Calculated properties

formula, symmetry, theory, result
rhombohedral In₃Al₂P₂As₃, R3m, DFT-r2SCAN, "cell volume V (hexagonal axes, 30 atoms) 752.3 Å³"
tetragonal MoZnAl₂, I-4m2, WC, unit cell volume (8 atoms) 115.4 Å³
CaC8O4F4·4H2O, P21/m, r2SCAN+rVV10, conventional cell volume (58 atoms) 531.3 Å³
monoclinic Mn₂CrO₄, C2/c, DFT-r2SCAN, cell volume V 303.7 Å³; number of atoms in the cell 28